potassium lithium strontium phosphide K2Li2SrP2 (R-3m) by MACE-MPA-0 (machine-learned potential) => cell volume V (hexagonal axes, 21 atoms) 642.9 Å³
potassium silver iron telluride KAgFe2Te4 (P2) by r2SCAN+rVV10 => cell volume V (Z = 1) 262.2 Å³, volume per atom 32.77 Å³
TaIrCo2 (P4/mmm) by r2SCAN+rVV10 => cell volume V 50.88 Å³, number of atoms in the cell 4, volume per atom 12.72 Å³
Pd2BaGeAs (I4/mmm) by PET-OMAD-S (machine-learned potential) => cell volume V 407.5 Å³, number of atoms in the cell 20, volume per atom 20.37 Å³
zirconium tantalum titanium silicide Zr3TaTi4Si8 (Pmm2) by revPBE => cell volume V 262.3 Å³, number of formula units Z 1
HfTeO5 (C2/c) by r2SCAN+rVV10 => cell volume V 347.2 Å³, number of atoms in the cell 28, volume per atom 12.40 Å³
Sc2RhZn (Fm-3m) by PBEsol => cell volume V (Z = 4) 272.4 Å³
ordered In0.5Ga0.5S0.5Se0.5 (R3m) by vdW-DF3-opt1 => cell volume V (hexagonal axes, 12 atoms) 298.7 Å³
calcium iron tin oxide Ca3Fe5Sn3O16 (Pm) by r2SCAN+U => cell volume V (Z = 1) 313.2 Å³
BiSF (P4/nmm) by HSE06 => cell volume V (Z = 2) 106.9 Å³
rubidium chloride RbCl3 (P-1) by HSE06 => cell volume V (8 atoms) 345.9 Å³, volume per atom 43.24 Å³
Cd3Mg2Se4Te (Cm) by PBE => cell volume V 597.9 Å³, number of formula units Z 2